Q: What does PET-OMAD-S (machine-learned potential) give for Zr<sub>4</sub>GaSiC<sub>2</sub> (space group P-6m2)?
A: The volume of the unit cell is 129.3 Å³ and the number of formula units Z is 1.

Task: estimate the r2SCAN+rVV10 result for AgCuHgSnSe<sub>4</sub> (space group I-4).
Answer: volume of the unit cell (16 atoms) 414.6 Å³

Q: What does GGA-PBE give for UOs<sub>2</sub>Si<sub>2</sub> (space group I4/mmm)?
A: The volume of the unit cell is 166.2 Å³, the number of atoms in the cell is 10 and the volume per atom is 16.62 Å³.

Q: What does r2SCAN meta-GGA give for CaSc<sub>2</sub>S<sub>4</sub> (space group Pnma)?
A: The volume of the unit cell is 581.0 Å³ and the number of formula units Z is 4.

Task: estimate the r2SCAN meta-GGA result for Ta<sub>4</sub>MoC<sub>4</sub> (space group P4/nmm).
Answer: volume of the unit cell (Z = 2) 210.1 Å³

Q: What does r2SCAN+D4 give for LaZnGeI (space group P-3m1)?
A: The volume of the unit cell (8 atoms) is 234.5 Å³.

Task: estimate the r2SCAN meta-GGA result for Zr<sub>2</sub>FeN (space group P6<sub>3</sub>/mmc).
Answer: volume of the unit cell (8 atoms) 121.4 Å³

Q: What does vdW-DF3-opt2 give for the indium aluminum gallium arsenide InAlGa2As4 (space group I-4)?
A: The volume of the unit cell is 392.5 Å³ and the number of atoms in the cell is 16.

Q: What does r2SCAN+rVV10 give for cubic rhenium trioxide?
A: The volume of the unit cell (4 atoms) is 53.19 Å³.

Task: estimate the r2SCAN+rVV10 result for NbP2Se6 (space group P1).
Answer: volume of the unit cell 231.0 Å³ and number of formula units Z 1

Q: What does GGA-PBEsol give for Mg2NiPd3Al2 (space group I4mm)?
A: The volume of the unit cell is 229.9 Å³ and the number of atoms in the cell is 16.

Task: estimate the PET-MAD-S 1.6 (machine-learned potential) result for tantalum tetratelluride (TaTe<sub>4</sub>) (space group P4/mcc).
Answer: volume of the unit cell 302.9 Å³ and number of formula units Z 2

Q: What does r2SCAN+D4 give for PtTe2 (space group P-3m1)?
A: The volume of the unit cell is 75.45 Å³ and the number of atoms in the cell is 3.

Q: What does PET-OMat-S (machine-learned potential) give for Al<sub>2</sub>CS (space group P3m1)?
A: The volume of the unit cell is 62.81 Å³, the number of atoms in the cell is 4 and the volume per atom is 15.70 Å³.

Q: What does PET-OMat-S+D3(BJ) (machine-learned potential) give for HfSSe (space group P2/m)?
A: The volume of the unit cell is 138.0 Å³ and the number of atoms in the cell is 6.

Q: What does r2SCAN+rVV10 give for ZnInON (space group Pca2<sub>1</sub>)?
A: The volume of the unit cell (Z = 4) is 216.8 Å³.

Q: What does r2SCAN meta-GGA give for Cr5Ge (space group R-3m)?
A: The volume of the unit cell (hexagonal axes) is 1069 Å³, the number of formula units Z is 12 and the volume per atom is 14.85 Å³.

Task: estimate the GGA-PBEsol result for Ru<sub>3</sub>Ag<sub>2</sub>Co<sub>2</sub> (space group C2/m).
Answer: volume of the unit cell (14 atoms) 189.3 Å³

Q: What does PET-OMAD-S (machine-learned potential) give for B1 cesium hydride?
A: The volume of the unit cell (Z = 4) is 244.5 Å³.

Q: What does GGA-PBE give for Ga2BiSb (space group P4mm)?
A: The volume of the unit cell is 107.3 Å³ and the number of atoms in the cell is 4.

Q: What does HSE06 hybrid DFT give for CdGaSbTe (space group Cm)?
A: The volume of the unit cell is 255.4 Å³, the number of atoms in the cell is 8 and the volume per atom is 31.92 Å³.

Task: estimate the GGA-PBEsol result for Zn<sub>6</sub>Se<sub>5</sub>Te (space group P31m).
Answer: volume of the unit cell (Z = 1) 278.2 Å³ and volume per atom 23.18 Å³

Task: estimate the DFT-LDA result for VMo2P3 (space group R32).
Answer: volume of the unit cell (hexagonal axes) 243.4 Å³, number of formula units Z 3 and volume per atom 13.52 Å³

Task: estimate the PBEsol+D3(BJ)-ATM result for RbMgH<sub>2</sub>Cl (space group P4/mmm).
Answer: volume of the unit cell (Z = 1) 88.20 Å³

Task: estimate the GGA-PBEsol result for Ta2C (space group P-31m).
Answer: volume of the unit cell 122.3 Å³ and number of atoms in the cell 9

Task: estimate the r2SCAN+U result for Ba<sub>4</sub>CoRe<sub>2</sub>O<sub>12</sub> (space group R-3m).
Answer: volume of the unit cell (hexagonal axes) 786.6 Å³ and number of atoms in the cell 57

Task: estimate the r2SCAN meta-GGA result for Ca2MoCu (space group Pmma).
Answer: volume of the unit cell 2186 Å³ and number of atoms in the cell 80

Q: What does GGA-PBEsol give for CoRh<sub>2</sub>Se<sub>4</sub> (space group C2/m)?
A: The volume of the unit cell is 236.9 Å³ and the number of atoms in the cell is 14.

Task: estimate the r2SCAN0 result for Li<sub>2</sub>BrI (space group P4/mmm).
Answer: volume of the unit cell 94.57 Å³ and number of atoms in the cell 4

Q: What does MACE-MPA-0 (machine-learned potential) give for beta-tin (space group I4<sub>1</sub>/amd)?
A: The volume of the unit cell (4 atoms) is 113.7 Å³ and the volume per atom is 28.44 Å³.

Task: estimate the PBE+D3(BJ) result for V<sub>2</sub>Sn<sub>2</sub>S<sub>7</sub>Se (space group P3m1).
Answer: volume of the unit cell 239.1 Å³ and number of formula units Z 1

Task: estimate the GGA-PBEsol result for Zn3CdSb8 (space group P1).
Answer: volume of the unit cell 379.0 Å³ and number of formula units Z 1